Calculated properties

GaAl2As3 [P3m1] | PET-OMAD-S+D3(BJ) (machine-learned potential) | volume 22.2 Å³/atom
hexagonal Ti<sub>10</sub>Si<sub>3</sub>As<sub>3</sub> [P-62m], (10-10)-oriented surface | r²SCAN | work function 4.44 eV
orthorhombic YWO<sub>4</sub> [Cmmm], +1.5% (010) biaxial strain | DFT-LDA | volume 12.9 Å³/atom
tetragonal Mg<sub>2</sub>InTaN<sub>4</sub> [I-42m] | r²SCAN | highest polar longitudinal frequency 786 cm-1